DFT results

formula, symmetry, system, theory, remark, result, experiment
Fe2AuAl3, "P4/mmm, No. 123", -, r²SCAN, -, d(log moment)/d(log volume) 2.91; bulk modulus under hydrostatic loading 127 GPa, -
PbHgSeTe, "P2/m, No. 10", -, vdW-DF2, -, formation energy -0.30 eV/atom, -
PbNiPuO6, "P-31c, No. 163", -, r2SCAN+U, -, absolute local spin moment on Ni including SOC 1.66 Bohr magnetons; absolute local spin moment on Pu including SOC 2.00 Bohr magnetons, -
Rb2MnBr5, "I4mm, No. 107", -, r2SCAN+U+rVV10, -, effective mass of holes in the a–b plane 1.8 m₀; hole effective mass along [001] 1.5 m₀, -
LaAu5, "F-43m, No. 216", -, HSE, -, polycrystalline Poisson's ratio ν (Hill average) 0.429; longitudinal sound speed in the polycrystalline material 3.029 km/s; polycrystalline transverse sound velocity 1.067 km/s; Debye temperature from elastic constants 132.1 K, -
Zr5TaRu4, "P4/mmm, No. 123", -, r²SCAN, -, CIE L* 78; CIE a* 1; b* (CIELAB color) 3; C* (CIELAB color) 3, -
Ta3NbSe2, "P4mm, No. 99", -, r2SCAN+rVV10, -, average Ta Bader charge 0.40 e; average Nb Bader charge 0.72 e; average Se Bader charge -0.96 e, -
zirconium dioxide, "Pnma, No. 62", -, r²SCAN, -, ΔE_hull 27 meV/atom; cohesive energy (E_coh) 7.51 eV/atom; mass density 5.71 g/cm3, "ZrO2 (monoclinic, P21/c): density 5.7 g/cm³; ZrO2 (phase not stated): cohesive energy 7.6 eV per atom"
bismuth selenobromide, -, two-dimensional crystal, r²SCAN, doubtful, electron affinity (EA) 4.91 eV, -
BaAs2Sb, C2/m, -, r²SCAN, -, mean distance d_avg of the 3 nearest atoms from the Sb site 2.678 Å, -
NaLi3Ru2O6, "C2/m, No. 12", -, HSE, -, calculated energy gap 0.94 eV, -
RhSn2, "Fddd, No. 70", -, BEEF-vdW, -, mean density of states in a window of roughly ±0.4 eV centred on EF 0.465 states/eV per atom, -
tetratitanium heptoxide, "P-1, No. 2", -, MS2, -, formation energy -3.12 eV/atom, "formation enthalpy -3404.5 kJ/mol (single crystal, 298.15 K, 3rd law equilibria)"
Sc2Ta3C4, "C2/m, No. 12", -, r²SCAN, -, worst-axis ρ0λ 28.8 ×10⁻¹⁶ Ω m², -
RaBaSiO4, Pnma, -, HSE, -, calculated energy gap 6.16 eV, -
CuCdGaS3, Cm, Ga vacancy, r2SCAN with HSE06 band edges, further charges may be stable, (3-/2-) CTL above the VBM 1.40 eV; (3-/2-) CTL below the CBM 0.01 eV, -
SrAgBi, P-6m2, -, PET-MAD-S 1.6 (machine-learned potential), -, arithmetic mean of the Voigt and Reuss shear moduli 22.13 GPa; VRH Young's modulus 55.84 GPa; c11 91.40 GPa; c12 37.28 GPa; c13 16.97 GPa; c33 49.85 GPa, -
Sr2CaGa2P4, "P1, No. 1", +1.5% uniaxial strain along [100], GLLB-SC, -, calculated energy gap 2.30 eV, -
YbU(BO3)2, "R-3, No. 148", -, r2SCAN+U, -, CIE L* 39; CIE a* 0.00; b* (CIELAB color) -2; C* (CIELAB color) 2, -
MoGa3, "P4_2/mnm, No. 136", "aluminum-on-gallium substitution (3-fold site), 1 in 24", HSE, -, calculated maximum bandgap in the neighbourhood of the Fermi energy 0.488 eV; calculated energy gap between occupied and unoccupied states 0.488 eV, -
WMo2Te2Se4, "P3m1, No. 156", "tellurium vacancy, site 1a at 0 0 0.58, in the growth that favours it most", r2SCAN+rVV10 with HSE06 band edges, further charges may be stable, defect formation energy at mid-gap 1.48 eV, -
Tl2MgF8, C2/m, -, r²SCAN, -, conduction-band effective mass 0.49 m₀, -
ZrP2Se6, "R3, No. 146", -, r2SCAN+rVV10, -, maximum phonon wavenumber 500 cm^-1; mean vibrational frequency 193 cm^-1; θD (from mean phonon frequency) 371 K; maximum phonon gap 116 cm^-1; E_ZPE 35.9 meV/atom; cV(298 K) 0.324 kJ/(kg K), -
Li3Au, "Fm-3m, No. 225", -, r²SCAN, -, partial DOS of Au 5d states at EF per eV and Au atom 0.032, -